DFT results

HfCuAl5 (space group P4/mmm)
functional: LDA
density of states within about 0.2 eV of the Fermi level: 0.434 states/eV per atom

BaNiScS3 (space group Cmcm)
functional: r2SCAN
formation energy: -1.83 eV per atom

pyrite-type osmium dioxide
functional: r2SCAN
unscreened plasma energy of free electrons: 3.23 eV
lowest plasmon: 2.80 eV
width of clear window above plasmon: 0.45 eV
plasmonic quality −ε1/ε2 at 633 nm: 1.8
sunlight absorbed by an opaque piece: 31 %
daylight through a 10 nm film: 63 %

C14H13NOS (space group P21)
functional: r2SCAN+rVV10 shifted to the HSE06 gap
onset of direct absorption at 1 per μm: 3.99 eV
calculated onset above band gap: 0.01 eV
onset of direct absorption at 10 per μm: 4.01 eV
direct absorption at 589 nm: 0.00 per μm
efficiency of an ideal solar cell 0.5 μm thick by direct absorption: 0.0 %

Ac2MgMnS5 (space group Cmc2_1)
functional: HSE06
calculated band gap: 2.19 eV

LiCu6Au12 (space group R-3), (32-51) face
functional: r2SCAN
work function: 4.91 eV

Ag3Sn2Si3P6 (space group I-43m), temperature: 600, bands: hse06, carriers: holes, doping: 19
functional: perturbation theory (r2SCAN)
electronic permittivity, as AMSET was given it: 21.5

Ru5Si3 (space group Pbam), dilute limit of Y doping
functional: r2SCAN
remark: it replaces Si
heat of solution at saturation: 2.66 eV
change of volume: 12.8 Å³ per solute atom

niobium oxide dibromide (NbOBr2) (space group C2), at 600 K
functional: r2SCAN+rVV10
median free path (heat carriers): 8.4 nm
median speed (heat carriers): 3.3 km/s
median lifetime (heat carriers): 3.5 ps

Li8CeO6 (space group R-3), n-type conduction
functional: HSE06 + SOC
remark: The electrons are so heavy that they may hop rather than move in bands, which the calculation assumes
Seebeck coefficient at 900 K (doping 1e+18 per cm³): -924 μV/K
Seebeck coefficient at 900 K (doping 1e+19 per cm³): -726 μV/K
Seebeck coefficient at 900 K (doping 1e+20 per cm³): -527 μV/K
Seebeck coefficient at 900 K (doping 1e+21 per cm³): -331 μV/K

Sr2Au7Zn (space group P-4m2)
functional: r2SCAN
interband ε2 (0.5 eV): 107
interband ε2 (0.75 eV): 41
interband ε2 (1 eV): 27
interband ε2 (1.25 eV): 19
interband ε2 (1.5 eV): 15
interband ε2 (2 eV): 8.4

CsNa2AsSe4 (space group I-42m)
functional: r2SCAN
bulk modulus: 20 GPa

Li2CaPuF8 (space group I-4)
functional: r2SCAN
energy above hull: 0.0 meV/atom
cohesive energy: 5.06 eV/atom
density: 5.09 g/cm³
formation energy with spin-orbit coupling: -3.783 eV/atom

C9H15NO3 (space group P2_1)
functional: r2SCAN+rVV10
nearest neighbours (H–O): 0.99 Å
nearest neighbours (C–H): 1.09 Å
nearest neighbours (C–N): 1.28 Å
nearest neighbours (C–O): 1.42 Å

Co4IrNiAl2 (space group Cmmm)
functional: PBEsol
net magnetic moment: 0.34 μB per atom

orthorhombic potassium cyanide (space group Pmmn)
functional: BEEF-vdW, Reuss's bound, as under hydrostatic pressure
bulk modulus: 16 GPa
experiment: KCN (NaCl type, Fm-3m): bulk modulus = 14.3 GPa

PdAuTeO6 (space group C2/c), at 600 K
functional: r2SCAN
median speed (heat carriers along the worst direction): 1.4 km/s
median lifetime (heat carriers along the worst direction): 11 ps

Ag2SnGeS4 (space group Ama2)
functional: r2SCAN shifted to the HSE06 gap
refractive index at 589 nm (along a): 3.18
refractive index at 589 nm (along b): 2.97
refractive index at 589 nm (along c): 2.96

SrMnF6 (space group P-31c)
functional: HSE06
calculated band gap: 5.69 eV

Y3C (space group Immm), (013) face, outermost layer a half layer of Y, subsurface Y and C
functional: r2SCAN+rVV10
surface energy: 1.27 J/m²

Ag2CdSiTe2Se2 (space group C2), (110) face, outermost layer a half layer of Cd, subsurface Te, from the bulk band edges
functional: HSE06
surface electron affinity: 4.22 eV

Ga3Al7 (space group C2/m)
functional: r2SCAN
volume: 16.2 Å³ per atom

Cu3In3Ta2S8 (space group C2)
functional: r2SCAN
calculated band gap: 2.04 eV

Y2CuSn (space group Amm2)
functional: r2SCAN
absorption of a small sphere in water (400 to 700 nm): 22 μm²/μm³
absorption of a small sphere in water (700 to 1350 nm): 6.5 μm²/μm³